famatinite Cu₃SbS₄ (uniaxial strain ε = +2% along [100]) was studied in SevenNet-l3i5 (machine-learned potential), where its energy relative to the unstrained cell equals 0.754 meV/atom and its uniaxial stress, positive in tension equals 0.630 GPa.

Within PBEsol, Sr₂CaBi₂ (#36) (+1% (001) biaxial strain) is found to have an energy relative to the unstrained cell of 0.927 meV/atom and a mean in-plane stress, positive in tension of 0.426 GPa.

Sn₄SiCGe₄ (#1) (+0.5% (001) biaxial strain) was studied in optPBE-vdW, where its energy relative to the unstrained cell equals 0.390 meV/atom and its mean in-plane stress, positive in tension equals 0.563 GPa.

W₂S₃Te (#156) (uniaxial strain ε = -1% along [11-20]) was studied in r²SCAN+rVV10, where its energy relative to the unstrained cell equals 1.363 meV/atom and its uniaxial stress, positive in tension equals -2.237 GPa.

Hg₂SeTe (#160) (+4.5% (11-20) biaxial strain) was studied in HSE06, where its energy relative to the unstrained cell equals 30.40 meV/atom and its mean in-plane stress, positive in tension equals 3.086 GPa.

B1 AlN (-1.5% (111) biaxial strain) was studied in r2SCAN, where its energy relative to the unstrained cell equals 9.545 meV/atom and its mean in-plane stress, positive in tension equals -12.42 GPa.

Cd₄SSe₂Te (#160) (+1% (10-10) biaxial strain) was studied in MACE-MPA-0 (machine-learned potential), where its energy relative to the unstrained cell equals 1.125 meV/atom and its mean in-plane stress, positive in tension equals 0.585 GPa.

MgLu2GeO6 (R3) (+2.4% biaxial strain in the (0001) plane, other dimensions held) was studied in r²SCAN+SOC, where its energy relative to the unstrained cell equals 17.38 meV/atom and its mean in-plane stress, positive in tension equals 9.953 GPa.

Within PBEsol, ScInS₂ (#194) (-1% (10-10) biaxial strain) is found to have an energy relative to the unstrained cell of 1.891 meV/atom, a mean in-plane stress, positive in tension of -1.242 GPa and a hole mass (harmonic mean over directions) of 0.280 m_e.

Within optB88-vdW, Zn₂SSe (#115) (+1.6% (001) biaxial strain) is found to have an energy relative to the unstrained cell of 2.294 meV/atom and a mean in-plane stress, positive in tension of 1.195 GPa.

Ti₃Pt₄ (#139) (uniaxial strain ε = -1.6% along [100]) was studied in PET-MAD-S 1.6 (machine-learned potential), where its energy relative to the unstrained cell equals 0.431 meV/atom and its uniaxial stress, positive in tension equals -0.515 GPa.

Within spline MEAM (force field), A15 W (-1.5% [110] uniaxial strain, lateral dimensions fixed) is found to have an energy relative to the unstrained cell of 5.673 meV/atom and a uniaxial stress, positive in tension of -7.671 GPa.

CdPbF₆ (#148) (+3% (0001) biaxial strain) was studied in r2SCAN, where its energy relative to the unstrained cell equals 1.148 meV/atom and its mean in-plane stress, positive in tension equals 0.347 GPa.

Within MACE-MPA-0 (machine-learned potential), Sr₂CaGa₂As₄ (#12) (-1.2% (001) biaxial strain) is found to have an energy relative to the unstrained cell of 1.984 meV/atom and a mean in-plane stress, positive in tension of -1.055 GPa.

Within vdW-DF-cx, Cu2ZnSnS4 (I-4) (-1.5% uniaxial strain along [001]) is found to have an energy relative to the unstrained cell of 0.671 meV/atom and a uniaxial stress, positive in tension of -0.698 GPa.

Within PET-MAD-S 1.6 (machine-learned potential), Zn₃HgW₂O₈ (#1) (uniaxial strain ε = -1.2% along [001]) is found to have an energy relative to the unstrained cell of 0.319 meV/atom and a uniaxial stress, positive in tension of -0.593 GPa.